Calculated properties

Sc₆GaS₄ (Cmcm, no. 63)
functional: DFT-r2SCAN
colour CIELAB (L*): 76
colour CIELAB (a*): 1
colour CIELAB (b*): 17
colour CIELAB (C*): 17

BaRhGa₄ (Pmma, no. 51)
functional: DFT-r2SCAN
colour CIELAB (L*): 77
colour CIELAB (a*): -1
colour CIELAB (b*): -1
colour CIELAB (C*): 1

BaMgAlSn₂ (I-4m2, no. 119)
functional: DFT-r2SCAN
colour CIELAB (L*): 79
colour CIELAB (a*): -1
colour CIELAB (b*): -2
colour CIELAB (C*): 3

Y₄Ni₃Rh (Pmm2, no. 25)
functional: DFT-r2SCAN
colour CIELAB (L*): 80
colour CIELAB (a*): 1
colour CIELAB (b*): 2
colour CIELAB (C*): 2

Sc₂Fe₃Ir (P6₃/mmc, no. 194)
functional: DFT-r2SCAN
colour CIELAB (L*): 77
colour CIELAB (a*): 5
colour CIELAB (b*): 4
colour CIELAB (C*): 6

WNi₉In₂ (P4/mmm, no. 123)
functional: DFT-r2SCAN
colour CIELAB (L*): 82
colour CIELAB (a*): 1
colour CIELAB (b*): -1
colour CIELAB (C*): 2

SrAgGa₃ (I-4m2, no. 119)
functional: DFT-r2SCAN
colour CIELAB (L*): 80
colour CIELAB (a*): -4
colour CIELAB (b*): -2
colour CIELAB (C*): 4

YCo₂Ga₅ (Immm, no. 71)
functional: DFT-r2SCAN
colour CIELAB (L*): 74
colour CIELAB (a*): 4
colour CIELAB (b*): -1
colour CIELAB (C*): 4

CsRh2As2 (I4/mmm)
functional: DFT-r2SCAN
colour CIELAB (L*): 69
colour CIELAB (a*): -5
colour CIELAB (b*): 0.00
colour CIELAB (C*): 5

YPd₃Ge₂ (P6₃/mmc, no. 194)
functional: DFT-r2SCAN
colour CIELAB (L*): 79
colour CIELAB (a*): 4
colour CIELAB (b*): 15
colour CIELAB (C*): 16

YTe (P-6m2)
functional: r2SCAN+rVV10
colour CIELAB (L*): 63
colour CIELAB (a*): 1
colour CIELAB (b*): -3
colour CIELAB (C*): 3

Sr₂Au₅Al₃ (Ibam, no. 72)
functional: DFT-r2SCAN
colour CIELAB (L*): 87
colour CIELAB (a*): 1
colour CIELAB (b*): 4
colour CIELAB (C*): 4